DFT results

crystal & space group & functional & Im ε_inter at ħω = 0.5 eV & Im ε_inter at ħω = 0.75 eV & Im ε_inter at ħω = 1 eV & Im ε_inter at ħω = 1.25 eV & Im ε_inter at ħω = 1.5 eV & Im ε_inter at ħω = 2 eV \\
\hline
hexagonal Mg3PtIn3 & P63/mmc & r²SCAN & 88 & 70 & 49 & 45 & 37 & 26 \\